compound	symmetry	theory	result
Pu2Rb2O5	P4/mmm	r2SCAN shifted to the HSE06 gap	refractive index perpendicular to the c axis at 589 nm 2.29; refractive index at 589 nm for light polarized along c 1.95
Na2Cu2PoO6	C2/m	r2SCAN shifted to the HSE06 gap	refractive index at 589 nm at 9° to the c axis 1.92; refractive index at 589 nm nearly parallel to a* 2.11; n_b(589 nm) 2.46
Gd2TiMoO8	I-4	r2SCAN shifted to the HSE06 gap	refractive index perpendicular to the c axis at 589 nm 2.27; refractive index at 589 nm for light polarized along c 2.17
Mg2BaP2	P-3m1	r2SCAN+rVV10 shifted to the HSE06 gap	refractive index perpendicular to the c axis at 589 nm 3.01; refractive index at 589 nm for light polarized along c 3.08